Computed values

Ag1 N1 O2 in Imm2, no. 44; r2SCAN+rVV10; electron DOS effective mass 3.4 mₑ; effective density of states in the conduction band at 300 K 1.6e+20 per cm³; energy of the next conduction band above the lowest one 3.70 eV; effective mass of a hole (m*_h) 1.7 mₑ; density of states effective mass of holes 3.1 mₑ; effective valence band density of states (300 K) 1.3e+20 per cm³
Ag2ZrF7 in Cmcm; PBE0; net magnetization 0.00 μB/atom
Mo3 Ta1 W1 in I4mm, no. 107; SevenNet-0 (machine-learned potential); mean atomic volume 16.4 Å3/atom
Au2 Ga2 Hf1 Zr1 in P-6m2, no. 187; DFT-r2SCAN; average imaginary part of the interband relative permittivity (800–2500 nm) 17
Cl8 Ga2 Hg1 in C2/m, no. 12; DFT-HSE06; calculated E_g^dir 4.03 eV; calculated band gap in the presence of spin-orbit coupling 4.00 eV; calculated minimum vertical band gap in the presence of SOC 4.00 eV
Al1 S2 Sb1 Te1 in Cmc2_1, no. 36; optB88-vdW; mean atomic volume 28.0 Å3/atom
Ca1 Mg1 P2 Sr1 in Cmc2_1, no. 36; diffusion Monte Carlo on cohesion (with LDA's fixed nodes); DMC cohesive energy 3.581 eV atom⁻¹
Ba1 O15 V10 in Cmce, no. 64, O 1s core electrons, reference: IrO2, in space group 136; DFT-r2SCAN; binding energy with respect to the top of the valence band 530.33 eV; core-level shift 0.33 eV; initial-state contribution to the core-level shift -0.57 eV; screening contribution to ΔE_B 0.89 eV
P1 V1 Zr1 (100) surface in Pnma, no. 62, top layer P, then V; DFT-r2SCAN; electron work function 4.57 eV
P63/mmc Co(0001) on Pm-3m SrZrO3(100); r2SCAN+rVV10 (remark: this method failed a lab check: work of separation); ideal work of separation (W_sep) 1.37 J/m²
Sc4Co7Si6 in Im-3m; DFT-r2SCAN; partial DOS of Sc 3d states at E_F per eV and Sc atom 0.44; partial DOS of Co 3d states at E_F per eV and Co atom 0.57; partial DOS of Si 3p states at E_F per eV and Si atom 0.20
2H-AlP, electron carriers; r2SCAN+SOC; thermoelectric power (TEP) at 900 K with doping of 1e+18 per cubic centimetre -704 uV/K; thermoelectric power (TEP) at 900 K with doping of 1e+19 per cubic centimetre -506 uV/K; thermoelectric power (TEP) at 900 K with doping of 1e+20 per cubic centimetre -313 uV/K; thermoelectric power (TEP) at 900 K with doping of 1e+21 per cubic centimetre -145 uV/K
Pt2 Se4 Te2 Ti1 in P-3m1, no. 164, +2% uniaxial strain along [11-20]; DFT (LDA); electronic DOS in a window of about ±0.2 eV centered on the Fermi energy 0.491 states/eV per atom; spin polarisation in the vicinity of the Fermi level 18.35 %; maximum site-projected spin moment 0.159 μB
Sc2 Te3 in R-3c, no. 167; r2SCAN+rVV10; G 26.8 GPa; Young's modulus (Y) 68.9 GPa; Poisson ratio (ν) 0.29; calculated density 5.22 g/cm³; inverse volume compressibility 53.7 GPa; A^U 0.39 [experiment: Sc2 Te3 (hexagonal): density 5.29 g/cm³ (298 K)]
SrPb2UO8 in Cmmm; r2SCAN shifted to the HSE06 gap; calculated optical absorption onset relative to E_g 0.06 eV; direct absorption onset at α = 10 μm⁻¹ 3.31 eV; α_dir(589 nm) 0.00 per μm; ideal solar conversion efficiency of a 0.5 micron thick PV cell without phonon-assisted absorption 15.5 %
Br2 Cl2 Cs2 Sn1 in I4/mmm, no. 139; r2SCAN+rVV10; Br 4p-band center vs. VBM (occupied states) -2.81 eV; number of electrons in occupied 3p states per Cl atom 5.6; Cl 3p-band center vs. VBM (occupied states) -4.07 eV
a-ZrSiO4, As(Si) center, mean over sites; DFT-HSE06 (remark: this method missed its lab check; a learned potential made the glass); vertical level position in the gap measured from E_V, charge change 0 to +1 1.07 eV; vertical (Franck–Condon) 0 → +1 transition level below the CBM 4.50 eV; vertical level position in the gap measured from E_V, charge change 0 to -1 4.56 eV; vertical (Franck–Condon) 0 → -1 transition level below the CBM 1.00 eV; vertical level position in the gap measured from E_V, charge change -1 to 0 0.43 eV; vertical (Franck–Condon) -1 → 0 transition level below the CBM 5.14 eV
Ba5Zn2(BO3)4F2 in C2/c, electrons; HSE06+SOC; thermoelectric power (TEP) at 600 K with doping of 1e+18 per cubic centimetre -508 uV/K; thermoelectric power (TEP) at 600 K with doping of 1e+19 per cubic centimetre -312 uV/K; thermoelectric power (TEP) at 600 K with doping of 1e+20 per cubic centimetre -133 uV/K
Au1 La1 O1 in P4/nmm, no. 129; mBEEF; calculated smallest direct gap 0.800 eV
Li2AuIn in F-43m; r2SCAN+SOC (remark: The undoped crystal's own electrons and holes change the coefficient by 10 μV/K or more up to 10²⁰ per cm³ at 300 K, up to 10²¹ at 600 K and up to 10²¹ at 900 K, and the second set's often at heavier doping and lower temperature too. Those values, of which some even have their sign reversed, hang on the overlap, and on giving electrons and holes the same relaxation time. r2SCAN can close a real gap. HSE06 gives these bands no gap); intrinsic thermopower at 300 K 0 uV/K; intrinsic thermopower at 600 K -1 uV/K; intrinsic thermopower at 900 K -1 uV/K
K1 Li1 Nb2 O6 in R3, no. 146; MS2; mean atomic volume 12.7 Å3/atom
Sr2TiPd4Sb3 in P-4m2; DFT-r2SCAN; partial DOS of Sr 4d states at E_F per eV and Sr atom 0.41; partial DOS of Ti 3d states at E_F per eV and Ti atom 1.08; partial DOS of Pd 4d states at E_F per eV and Pd atom 0.28; partial DOS of Sb 5s states at E_F per eV and Sb atom 0.027; partial DOS of Sb 5p states at E_F per eV and Sb atom 0.46
Cu1 Nb1 Ta1 Te4 in Pm, no. 6; DFT-r2SCAN; calculated band gap in the presence of spin-orbit coupling 0.00 eV
Nb1 Ni1 Pt2 in Pmmn, no. 59; DFT-r2SCAN; 400–700 nm absorption cross section per volume of a sphere in water in the small-particle limit 7.6 μm²/μm³; 700–1350 nm absorption cross section per volume of a sphere in water in the small-particle limit 3.2 μm²/μm³